{"formula": "K1 P3", "sg": "I4/mcm", "xc": "PBEsol", "unit-cell volume (Z = 4) [Å³]": 464.0, "volume per atom [Å³]": 29.00}
{"formula": "Al1 La1 Pd1 Pt1", "sg": "R3m", "xc": "r2SCAN", "conventional cell volume (hexagonal axes, Z = 3) [Å³]": 250.4, "volume per atom [Å³]": 20.87}
{"formula": "In1 P1 S3", "sg": "Immm", "xc": "r2SCAN", "unit cell volume [Å³]": 497.9, "number of atoms in the cell": 20}
{"formula": "Fe1 Nb1 Ni1 Rh1", "sg": "Pmmm", "xc": "r2SCAN", "unit-cell volume (Z = 1) [Å³]": 53.08, "volume per atom [Å³]": 13.27}
{"formula": "NaZnSb (sodium zinc antimonide)", "sg": "P4/nmm", "xc": "PET-OMat-S (machine-learned potential)", "unit-cell volume (Z = 2) [Å³]": 151.0}
{"formula": "Fe2 Mn1 O6 Ti1", "sg": "R3", "xc": "r2SCAN+U", "volume of the conventional unit cell (hexagonal axes, 30 atoms) [Å³]": 315.0}
{"formula": "Al1 As1 In1 Sb1", "sg": "P3m1", "xc": "r2SCAN", "unit cell volume [Å³]": 115.5, "number of formula units Z": 1}
{"formula": "Hf1 Mo1 N3 Nb1", "sg": "P312", "xc": "HISS", "unit-cell volume [Å³]": 127.7, "number of formula units Z": 2}
{"formula": "Ruddlesden–Popper potassium tetrafluoronickelate", "xc": "vdW-DF-cx", "remark": "not the ground state", "unit cell volume [Å³]": 213.8, "number of atoms in the cell": 14, "volume per atom [Å³]": 15.27}
{"formula": "GeAs2", "sg": "P-3m1", "xc": "r2SCAN", "cell volume V [Å³]": 58.59, "number of formula units Z": 1}
{"formula": "SnO2", "sg": "P42/nmc", "xc": "r2SCAN+SOC", "unit cell volume (6 atoms) [Å³]": 68.39}
{"formula": "Tl2SiSe3", "sg": "P-1", "xc": "r2SCAN", "conventional cell volume (12 atoms) [Å³]": 360.5}
{"formula": "Ag4 Au1", "sg": "Immm", "xc": "optPBE-vdW", "unit-cell volume [Å³]": 180.4, "number of formula units Z": 2}
{"formula": "Nb5 P1 Si2", "sg": "I4/mcm", "xc": "r2SCAN", "unit cell volume (Z = 4) [Å³]": 506.2}
{"formula": "CrNiP", "sg": "P-62m", "xc": "SevenNet-0 (machine-learned potential)", "unit cell volume [Å³]": 103.2, "number of atoms in the cell": 9}
{"formula": "L12 Fe3Ni", "xc": "PBEsol", "conventional cell volume (Z = 1) [Å³]": 42.26}